{"compound": "Sc2MgSb2", "space_group": "P4/mbm", "method": "DFT-r2SCAN", "hull distance [meV atom⁻¹]": 112, "atomization energy per atom [eV per atom]": 3.76, "total DOS at the Fermi energy [per eV per atom]": 0.23, "Sommerfeld constant without mass enhancement [mJ/(mol K²)]": 2.70, "density [g/cm³]": 5.05, "formation energy E_f calculated with spin–orbit coupling (SOC) [eV per atom]": -0.784}
{"compound": "MgZr5P6", "space_group": "C2/m", "method": "DFT-r2SCAN", "hull distance [meV atom⁻¹]": 29, "atomization energy per atom [eV per atom]": 5.60, "total DOS at the Fermi energy [per eV per atom]": 0.34, "Sommerfeld constant without mass enhancement [mJ/(mol K²)]": 9.6, "density [g/cm³]": 4.96}
{"compound": "GaN4PZn2", "space_group": "#82", "method": "DFT-r2SCAN", "heat capacity Cv at 50 K [J/(mol K)]": 15.2, "heat capacity Cv at 100 K [J/(mol K)]": 49.6, "heat capacity Cv at 200 K [J/(mol K)]": 99.2, "heat capacity Cv at 298 K [J/(mol K)]": 132.8, "heat capacity Cv at 600 K [J/(mol K)]": 176.0, "heat capacity Cv at 1000 K [J/(mol K)]": 190.4}
{"compound": "SiTeZr", "space_group": "#129", "method": "r2SCAN+rVV10", "heat capacity Cv at 50 K [J/(mol K)]": 17.1, "heat capacity Cv at 100 K [J/(mol K)]": 42.3, "heat capacity Cv at 200 K [J/(mol K)]": 63.0, "heat capacity Cv at 298 K [J/(mol K)]": 69.0, "heat capacity Cv at 600 K [J/(mol K)]": 73.2, "heat capacity Cv at 1000 K [J/(mol K)]": 74.4}
{"compound": "pyrite-type Se2Zn", "method": "r2SCAN, harmonic, at constant volume", "harmonic heat capacity CV at 298 K (r2SCAN) [J/(mol K)]": 71.7}
{"compound": "Fe3CoMn2", "space_group": "C2/m", "system": "-0.8% biaxial strain in the (001) plane", "method": "PBEsol+DMFT", "Sommerfeld coefficient [mJ/(mol K²)]": 46.164}
{"compound": "Au6CaZn6", "space_group": "#191", "method": "DFT-r2SCAN", "hull distance [meV atom⁻¹]": 0.0, "atomization energy per atom [eV per atom]": 2.78, "total DOS at the Fermi energy [per eV per atom]": 0.30, "Sommerfeld constant without mass enhancement [mJ/(mol K²)]": 9.4, "density [g/cm³]": 12.31, "formation energy E_f calculated with spin–orbit coupling (SOC) [eV per atom]": -0.367}
{"compound": "glassy Hf0.58Sr0.29Al0.07Zr0.06O1.68", "method": "r2SCAN+rVV10", "remark": "a learned potential made the glass", "phonon entropy Sph (T = 300 K) [k_B per atom]": 2.62, "zero-point vibrational energy (ZPVE) [meV atom⁻¹]": 63.9}